AcCu3 (space group Immm) / r²SCAN+rVV10 / net magnetization 0.00 μB per atom
Fe2VCl8 (space group C2/m) / r²SCAN+U+rVV10 / net magnetization 0.00 μB per atom
CuZnO2 (space group I4_1/amd, No. 141) / r²SCAN+D4 / net magnetization 0.25 μB per atom
Hg4ThSe7 (space group C2) / r²SCAN+rVV10 / net magnetization 0.00 μB per atom
MnPtPdCu (space group F-43m, No. 216) / AM05 (remark: not the ground state) / net magnetization 1.09 μB per atom
CuZnP2O7 (space group P-1, No. 2) / DFT (r2SCAN) / net magnetization 0.00 μB per atom
NiGaO3 (space group P6_3/mmc, No. 194), -0.5% biaxial strain parallel to (11-20) / DFT (PBEsol) / net magnetization 0.20 μB per atom
Li18AuTa17O36 (space group P3m1, No. 156) / DFT (r2SCAN) / net magnetization 0.00 μB per atom
In3UBr7 (space group P1, No. 1) / r²SCAN+U / net magnetization 0.18 μB per atom
NiAs-type PtPb / DFT (LDA) / net magnetization 0.00 μB per atom
Ta2Fe3Ga (space group P6_3/mmc, No. 194) / HSEsol / net magnetization 0.97 μB per atom
Ca2CoC4 (space group Ibam) / DFT (r2SCAN) / net magnetization 0.00 μB per atom
SrCa2F7 (space group C2/m) / DFT (r2SCAN) / net magnetization 0.00 μB per atom
Cs2VI3F (space group Immm), +2% uniaxial strain along [010] / MS1 / net magnetization 0.43 μB per atom
YPd2F8 (space group C2/m) / DFT (r2SCAN) / net magnetization 0.00 μB per atom
MgFeGa4 (space group Pmma, No. 51) / DFT (r2SCAN) / net magnetization 0.00 μB per atom
wurtzite MgO (space group P63mc) / r²SCAN+U / net magnetization 0.00 μB per atom
Ca3MoO6 (space group R-3, No. 148) / r²SCAN+U / net magnetization 0.00 μB per atom
Ag3ReO4Se (space group P2_13, No. 198) / DFT (r2SCAN) / net magnetization 0.00 μB per atom
Ba2Sr4ReTc5O18 (space group I4/mmm, No. 139) / hybrid DFT (HSE06) / net magnetization 0.00 μB per atom
NiPd4 (space group I4/mmm, No. 139) / DFT (r2SCAN) / net magnetization 0.43 μB per atom
KMnBi (space group P4/nmm, No. 129) / r²SCAN+rVV10 / net magnetization 0.00 μB per atom
BaTi2O5 (space group C2) / DFT (r2SCAN) / net magnetization 0.00 μB per atom
Ca5Ge2Po2 (space group Cmce, No. 64) / DFT (r2SCAN) / net magnetization 0.00 μB per atom